First-principles data

crystal & space group & functional & result \\
\hline
Ca$_2$In$_{17}$ intermetallic & R$\bar{3}$m & r2SCAN & atomic volume 27 Å3/atom \\
magnesium manganese nitride Mg$_3$MnN$_3$ & P6$_3$/mmc & HSE06 & theoretical bandgap energy 1.7 eV \\